Simulation summary

r2SCAN+U gives Co4Sb2O7 in R3m a unit-cell volume (hexagonal axes, 39 atoms) of 585.0 Å³.
HSE06+D3 predicts that CoSb3 in Im-3 has a volume of the conventional unit cell (Z = 8) of 696.3 Å³.
r2SCAN predicts that LiBaAs in P-6m2 has a volume of the conventional unit cell of 81.41 Å³ and a number of formula units Z of 1.
r2SCAN predicts that Mg3PtH6 in Cmc21 has a unit-cell volume (40 atoms) of 384.4 Å³.
r2SCAN gives LiMg2In in Fm-3m a volume of the conventional unit cell of 328.6 Å³ and a number of atoms in the cell of 16.
PBE predicts that GeO2 in Cc has a unit cell volume (Z = 8) of 406.4 Å³ and a volume per atom of 16.93 Å³.
r2SCAN+U+rVV10 gives MnRhO2(SeO3) in P21/c a unit cell volume (32 atoms) of 366.4 Å³ and a volume per atom of 11.45 Å³.
PET-OMat-S (machine-learned potential) predicts that SrZrO3 in R-3 has a volume of the unit cell (hexagonal axes) of 459.1 Å³ and a number of formula units Z of 6.
r2SCAN gives RaSnWO6 in P41 a unit-cell volume of 536.8 Å³, a number of atoms in the cell of 36 and a volume per atom of 14.91 Å³.
r2SCAN+rVV10 predicts that Rb2PbBr4 in Pbam has a unit-cell volume (Z = 2) of 531.2 Å³.
r2SCAN predicts that SrAu5 in P6/mmm has a unit-cell volume of 127.9 Å³ and a number of formula units Z of 1.
r2SCAN+U+rVV10 predicts that CuMn2O5 in C2/c has a unit cell volume (Z = 4) of 309.8 Å³.
rev-vdW-DF2 gives MgSn5O6 in P4mm a unit cell volume of 215.1 Å³, a number of formula units Z of 1 and a volume per atom of 17.92 Å³.
r2SCAN predicts that β-Ag3VO4 has a cell volume (Z = 2) of 242.7 Å³.
r2SCAN gives La3Pt2Ge2 in Immm a unit cell volume of 356.4 Å³, a number of atoms in the cell of 14 and a volume per atom of 25.45 Å³.
PBEsol predicts that Ni2AuCu in Cmmm has a conventional cell volume of 98.93 Å³ and a number of atoms in the cell of 8.
HSE06 gives TiNi2Al in Fm-3m a volume of the unit cell of 199.5 Å³ and a number of formula units Z of 4.
HSE06 predicts that Co2PdSn4 in R-3m has a unit-cell volume (hexagonal axes, 21 atoms) of 389.9 Å³ and a volume per atom of 18.57 Å³.
r2SCAN predicts that Rh2CoAl3 in P4/mmm has a unit cell volume of 75.74 Å³ and a number of formula units Z of 1.
r2SCAN+D4 gives AlO(OH) in R3m a unit-cell volume (hexagonal axes) of 93.48 Å³, a number of atoms in the cell of 12 and a volume per atom of 7.790 Å³.
PBEsol gives TiNbGeC in P63mc a unit cell volume of 107.9 Å³ and a number of formula units Z of 2.
r2SCAN+rVV10 predicts that CsLa2AgSe4 in R3m has a unit cell volume (hexagonal axes) of 768.7 Å³ and a number of atoms in the cell of 24.
LDA gives Pb4SnSe2Te3 in R3m a unit-cell volume (hexagonal axes, Z = 3) of 890.0 Å³.
HSE06 predicts that Ti2SnO6 in P-31m has a unit cell volume of 96.00 Å³ and a number of formula units Z of 1.